formula & space group & functional & intensity reflection coefficient at 450 nm [%] & intensity reflection coefficient at 550 nm [%] & intensity reflection coefficient at 633 nm [%] & intensity reflection coefficient at 650 nm [%] \\
\hline
CuPd$_6$Ti & P4/mmm & r2SCAN & 66 & 69 & 66 & 65 \\
AlGa$_3$Mg$_4$Sr$_2$ & P-4m2 & r2SCAN & 52 & 52 & 57 & 55 \\
ZrNiRhIr & Pmmm & r2SCAN & 62 & 56 & 51 & 49 \\
Zr3Co2NiAl3 & P-62m & r2SCAN & 56 & 61 & 60 & 59 \\